Computed values

ordered MoSe$_{0.25}$S$_{0.5}$Te$_{1.25}$ (space group Cm) / rev-vdW-DF2 / alloy formation enthalpy from the Cm parent compounds Mo$_{4}$S$_{3}$Te$_{5}$ and Mo$_{4}$Se$_{3}$Te$_{5}$ -4.509 meV/atom / hole conductivity effective mass (directional harmonic mean) 1.624 mₑ